With r²SCAN, we obtain for Fe7Co (R-3m) a volume of the unit cell (hexagonal axes) of 277.9 Å³ and a number of formula units Z of 3.

Calculations on Ga4GeP2Se (I-42m) with GGA-PBEsol yield a conventional cell volume of 348.0 Å³, a number of formula units Z of 2 and a volume per atom of 21.75 Å³.